Calculated properties

orthorhombic ZrCo3Si4 [Pmm2, #25] by PET-OMat-S (machine-learned potential) → unit cell volume 103.9 Å³, number of atoms in the cell 8
orthorhombic SrNi2SiGe [Fmm2, #42] by GGA-PBEsol → cell volume (20 atoms) 334.4 Å³